KMoF3 (space group I4/mcm) was studied in r2SCAN, where its volume of the unit cell equals 364.0 Å³ and its number of atoms in the cell equals 20.

Within r2SCAN, Sc12Cu5In (space group Immm) is found to have a unit cell volume of 740.5 Å³, a number of atoms in the cell of 36 and a volume per atom of 20.57 Å³.

LiFeHfZrO6 (space group R3) was studied in HSE06, where its unit cell volume (hexagonal axes) equals 342.9 Å³, its number of atoms in the cell equals 30 and its volume per atom equals 11.43 Å³.

Within r2SCAN, HfRuZn11 (space group C2/m) is found to have a conventional cell volume (Z = 2) of 379.9 Å³.

double perovskite Cs2NaScCl6 (space group Fm-3m) was studied in r2SCAN, where its volume of the unit cell equals 1163 Å³ and its number of atoms in the cell equals 40.

PtAg8 (space group I4/mmm) was studied in EAM (force field), where its cell volume equals 297.9 Å³ and its number of atoms in the cell equals 18.

Zr3AuC (space group Cmcm) was studied in r2SCAN, where its volume of the unit cell (Z = 4) equals 363.0 Å³ and its volume per atom equals 18.15 Å³.

Within r2SCAN, GaAl3N4 (space group I-42m) is found to have a unit cell volume of 170.6 Å³, a number of formula units Z of 2 and a volume per atom of 10.66 Å³.

WS3 (space group P4/nmm) was studied in GFN1-xTB (tight binding) (remark: doubtful: it relaxed to a cell whose proportions differ from the given one's by over 8%), where its cell volume equals 215.4 Å³ and its number of formula units Z equals 2.

Within LDA, Cs2Ga2As2O (space group C2/m) is found to have a unit cell volume of 349.4 Å³ and a number of formula units Z of 2.

CsCl-type CsBr was studied in optB88-vdW, where its volume of the unit cell equals 78.36 Å³, its number of atoms in the cell equals 2 and its volume per atom equals 39.18 Å³.

Ru2GeSi (space group Fm-3m) was studied in PET-OMat-S (machine-learned potential), where its volume of the conventional unit cell equals 212.9 Å³ and its number of formula units Z equals 4.